We ran r2SCAN+U on monoclinic Hg2MnF8 in C2/m, no. 12 and found that its total spin moment is 3.00 μB/formula unit.